According to r²SCAN+rVV10, Fm-3m BaS(100) on Fm-3m CaS(100) has a work of separation of 0.380 J/m^2, a shortest nearest-neighbor distance across the interface of 3.22 angstrom and a dipole potential step across the interface of -0.369 eV. At the r²SCAN+rVV10 level, P63mc MoN(10-10) on Pm-3m KZnF3(100) (remark: this method failed a lab check: work of separation) shows a work of separation of 1.67 J/m^2. According to r²SCAN+rVV10, Pnma Sb2Se3(100) on P4/nmm AgLaOS(102) has a work of separation of 0.59 J/m^2, a shortest nearest-neighbor distance across the interface of 2.28 angstrom and a dipole potential step across the interface of 0.55 eV. At the r²SCAN+rVV10 level, P63/mmc PtSn(10-10) on Fm-3m Rb2Se(110) (remark: this method failed a lab check: work of separation) shows a work of separation of 1.01 J/m^2. At the r²SCAN+rVV10 level, R-3c AlF3(0001) on P63/mmc MoS2(0001) shows a work of separation of 0.176 J/m^2, a shortest nearest-neighbor distance across the interface of 2.99 angstrom and a dipole potential step across the interface of -0.0412 eV. At the r²SCAN+rVV10 level, P63mc CdBr2(0001) [4H polytype] on R-3m Ge4As2Te7(0001) shows a work of separation of 0.242 J/m^2, a shortest nearest-neighbor distance across the interface of 4.00 angstrom and a dipole potential step across the interface of -0.0494 eV. According to r²SCAN+rVV10, Pn-3m Ag2O(100) on Fm-3m CaO(100) has a work of separation of 1.15 J/m^2, a shortest nearest-neighbor distance across the interface of 2.23 angstrom and a dipole potential step across the interface of 0.774 eV. According to r²SCAN+rVV10, R-3m Ba3Nb2O8(0001) on R-3m YOF(0001) has a work of separation of 0.27 J/m^2, a shortest nearest-neighbor distance across the interface of 2.77 angstrom and a dipole potential step across the interface of -0.25 eV. At the r²SCAN+rVV10 level, Pnma NiSi(111) on C2/m Ni3Sn4(001) shows a work of separation of 2.87 J/m^2, a shortest nearest-neighbor distance across the interface of 2.25 angstrom and a contact potential difference of 0.06 eV. According to r²SCAN+rVV10, I-42d ZnSnP2(100) on F-43m GaAs(100), coincidence cell 2 has a work of separation of 2.13 J/m^2, a distance between the closest film and substrate atoms of 2.37 angstrom and a potential energy step across the interfacial dipole layer of -0.51 eV. According to r²SCAN+rVV10, I4/mmm K2MgH4(001) on Pmc21 InGaN2(100) [wurtzite (11-20)] has a work of separation of 1.16 J/m^2, a shortest nearest-neighbor distance across the interface of 2.17 angstrom and a dipole potential step across the interface of -3.68 eV. According to r²SCAN+rVV10, Co(0001) on TiN(110) (rock salt structure) has a work of separation of 3.31 J/m^2, a W_adh (upper limit 2 × metal surface energy) of 3.31 J/m^2, an equilibrium contact angle of 73 degrees and an interfacial distance of 1.93 angstrom. According to r²SCAN+rVV10, Fd-3m LiGa(110) on Pnma Ca2Si(011) (remark: this method failed a lab check: work of separation) has a work of separation of 1.31 J/m^2. At the r²SCAN+rVV10 level, Fm-3m SrCl2(111) on R-3 CaPtF6(01-12) shows a work of separation of 0.497 J/m^2, a shortest nearest-neighbor distance across the interface of 2.49 angstrom and a dipole potential step across the interface of -0.0905 eV. According to r²SCAN+rVV10, P21/m NbSe3(10-1) on Cmcm TiSi2(021) has a work of separation of 0.56 J/m^2, a shortest nearest-neighbor distance across the interface of 2.51 angstrom and a contact potential difference of -0.16 eV. According to r²SCAN+rVV10, HfO2(−111) (baddeleyite structure) covered by Ni(001) (remark: this method failed a lab check: a work of adhesion's change between two substrates) has a work of separation of 1.67 J/m^2, a W_adh (upper limit 2 × metal surface energy) of 1.67 J/m^2 and an equilibrium contact angle of 115 degrees. According to r²SCAN+rVV10, Fm-3m TiN(100) on Fm-3m Tl2PtCl6(100) (remark: this method failed a lab check: work of separation) has a work of separation of 0.52 J/m^2. At the r²SCAN+rVV10 level, Fm-3m TiN(100) on I4/mmm SnF4(001) (remark: this method failed a lab check: work of separation) shows a work of separation of 1.29 J/m^2. At the r²SCAN+rVV10 level, P42/mnm MgF2(110) on P-3m1 ZrSe2(0001) shows a work of separation of 0.237 J/m^2, a shortest nearest-neighbor distance across the interface of 2.99 angstrom and a dipole potential step across the interface of 0.135 eV. According to r²SCAN+rVV10, Fm-3m GeTe(100) on C2/m BiSe2(100) has a work of separation of 0.48 J/m^2 and a shortest nearest-neighbor distance across the interface of 2.71 angstrom. At the r²SCAN+rVV10 level, Fm-3m Pd(111) on R-3 MgTiO3(0001) (remark: this method failed a lab check: work of separation) shows a work of separation of 1.01 J/m^2. At the r²SCAN+rVV10 level, P63/mcm Ta5N6(0001) on Fm-3m Au(111) shows a work of separation of 3.00 J/m^2, a shortest nearest-neighbor distance across the interface of 2.82 angstrom and a contact potential difference of -1.29 eV. According to r²SCAN+rVV10, Ni2Si(101) (Co2Si type) covered by CuAu(101) has a work of separation of 2.99 J/m^2, a W_adh (upper limit 2 × metal surface energy) of 2.81 J/m^2, an equilibrium contact angle of 0 degrees and an interfacial distance of 1.79 angstrom. According to r²SCAN+rVV10, I4/mmm Dy2O2Te(103) on P-4m2 AlGaAs2(100) [zincblende (110)] has a work of separation of 0.94 J/m^2, a shortest nearest-neighbor distance across the interface of 1.84 angstrom and a dipole potential step across the interface of -1.51 eV. According to r²SCAN+rVV10, I4/mcm Co2B(110) on Fm-3m Rh(111) has a work of separation of 4.87 J/m^2, a shortest nearest-neighbor distance across the interface of 2.38 angstrom and a contact potential difference of -0.236 eV. According to r²SCAN+rVV10, P4/n SrBr2(001) on F-43m ZnS(100) has a work of separation of 0.860 J/m^2, a shortest nearest-neighbor distance across the interface of 2.48 angstrom and a dipole potential step across the interface of -1.77 eV. At the r²SCAN+rVV10 level, I4/mmm In(101) on Fm-3m Co(111) shows a work of separation of 2.50 J/m^2, a shortest nearest-neighbor distance across the interface of 2.56 angstrom and a contact potential difference of -1.17 eV. According to r²SCAN+rVV10, Fm-3m PbSe(110) on Ama2 Sr2GeSe4(010), coincidence cell 2 has a work of separation of 0.656 J/m^2, a shortest nearest-neighbor distance across the interface of 2.89 angstrom and a dipole potential step across the interface of 0.270 eV. At the r²SCAN+rVV10 level, P63/mmc K3Sb(0001) on P-3m1 Hf2N2S(0001) shows a work of separation of 0.36 J/m^2, a shortest nearest-neighbor distance across the interface of 3.25 angstrom and a dipole potential step across the interface of -1.93 eV. At the r²SCAN+rVV10 level, P6/mmm TiB2(0001) on Cmmm BiTi8O7(010) shows a work of separation of 3.68 J/m^2, a shortest nearest-neighbor distance across the interface of 2.30 angstrom and a contact potential difference of 3.10 eV. At the r²SCAN+rVV10 level, Pnma Ca2Sn(100) on C2/c ZnSiO3(110), coincidence cell 2 shows a work of separation of 1.53 J/m^2, a shortest nearest-neighbor distance across the interface of 2.12 angstrom and a dipole potential step across the interface of -1.60 eV. According to r²SCAN+rVV10, Si3N4(10−10) (β-silicon nitride structure) covered by Rh(111) (remark: this method failed its lab check) has a work of separation of 2.67 J/m^2, a W_adh (upper limit 2 × metal surface energy) of 2.67 J/m^2 and an equilibrium contact angle of 90 degrees.